Calculated properties

At the HSE level, Sr2HFBr2 in P-4m2 (with the lattice vectors of Ba2HFBr2) shows a mean distance to the nearest neighbour of 2.856 Å and a mean distance from the Sr site to its 4 nearest neighbours of 2.600 Å.
At the r²SCAN level, Sn2Y in Cmcm ((001)-plane biaxial strain: +2.4%, cell clamped out of plane) shows a mean distance to the nearest neighbour of 3.099 Å, a shortest distance from Y to its first shell of neighbours of 3.203 Å and a longest distance from Y to its first shell of neighbours of 3.547 Å.
According to GGA-PBEsol, V3Nb in P4/nmm (with the lattice vectors of HfV3) has a mean distance to the nearest neighbour of 2.640 Å and a mean distance from the Nb site to its 13 nearest neighbours of 2.944 Å.
According to GGA-PBEsol, BiMnO4 in I4_1/amd (↑↓↑↓ spin order) has a mean distance to the nearest neighbour of 1.815 Å.
At the r²SCAN level, Ag5Si in Amm2 (+3% strain along the [100] axis, no transverse cell relaxation) shows a mean distance to the nearest neighbour of 2.862 Å, a shortest distance from Si to its first shell of neighbours of 2.859 Å and a longest distance from Si to its first shell of neighbours of 2.938 Å.
According to r2SCAN+D3(BJ), an isolated sheet of rhombohedral WS2 (1 layer thick) has a mean distance to the nearest neighbour of 2.407 Å, a height between the outermost atoms of 3.124 Å and a lattice constant a of 3.172 Å.
At the r²SCAN level, GaIr2Ti in I4/mmm (-3% strain along the [001] axis, no transverse cell relaxation) shows a mean distance to the nearest neighbour of 2.635 Å, a shortest distance from Ti to its first shell of neighbours of 2.635 Å and a longest distance from Ti to its first shell of neighbours of 2.884 Å.
According to r²SCAN, Ga2Mo in P6_222 ((0001)-plane biaxial strain: +1.5%, cell clamped out of plane) has a mean distance to the nearest neighbour of 2.678 Å, a shortest distance from Ga to its first shell of neighbours of 2.653 Å and a longest distance from Ga to its first shell of neighbours of 3.184 Å.
According to r²SCAN, La2O3 in Pnma ((100)-plane biaxial strain: +1%, cell clamped out of plane) has a mean distance to the nearest neighbour of 2.415 Å, a shortest distance from O to its first shell of neighbours of 2.367 Å and a longest distance from O to its first shell of neighbours of 2.807 Å.
At the r²SCAN level, Pb2Sn2SeS3 in I4/mmm (on the lattice of Ca2Sn2SeS3) shows a mean distance to the nearest neighbour of 2.887 Å and a mean distance from the Pb site to its 6 nearest neighbours of 2.913 Å.
According to r²SCAN, the (10-10) surface of Sc3RuPt2 in P-3m1 (15.8 Å film) has a mean distance to the nearest neighbour of 2.718 Å, a distance between the film's outermost nuclei of 14.50 Å and a shortest distance between two atoms of 2.587 Å.
According to HSE, the Li2KAs(100) surface in Pmmn (film 8.9 angstroms in thickness) has a mean distance to the nearest neighbour of 2.692 Å, a distance between the film's outermost nuclei of 6.806 Å and a shortest distance between two atoms of 2.424 Å.
According to r²SCAN, Sn5Pb2Si3 in Imm2 (on the lattice of Sn5Ge2Si3) has a mean distance to the nearest neighbour of 2.584 Å and a mean distance from the Pb site to its 4 nearest neighbours of 2.790 Å.
At the r²SCAN level, the ZnAgAu2(11-20) surface in R-3m (film 4.3 angstroms in thickness) shows a mean distance to the nearest neighbour of 2.668 Å, a distance between the film's outermost nuclei of 2.921 Å and a shortest distance between two atoms of 2.603 Å.
At the r²SCAN level, Zr3HfS6Se2 in R-3m (with the lattice vectors of TiZr3S6Se2) shows a mean distance to the nearest neighbour of 2.564 Å and a mean distance from the Hf site to its 6 nearest neighbours of 2.530 Å.
According to r²SCAN, the CoRaN3(010) surface in C2/m (film 6.7 angstroms in thickness) has a mean distance to the nearest neighbour of 1.706 Å, a distance between the film's outermost nuclei of 4.441 Å and a shortest distance between two atoms of 1.165 Å.
According to r²SCAN, AgCuSeO4 in I-4 (on the lattice of AgCuSO4) has a mean distance to the nearest neighbour of 1.820 Å and a mean distance from the Se site to its 4 nearest neighbours of 1.675 Å.